DFT results

Formula & Space group & Theory & λ$_{dip}$ (reflectance) [nm] & Reflectance at the local minimum of the reflection spectrum [%] \\
\hline
ZnAuMg & #194 & r2SCAN & 490 & 61 \\
CaBiAs$_{2}$O$_{8}$ & #82 & r2SCAN & 740 & 5 \\
BiZr$_{5}$ & #65 & r2SCAN & 620 & 50 \\
Al$_{3}$Pd$_{2}$CoHf$_{3}$ & #189 & r2SCAN & 460 & 49 \\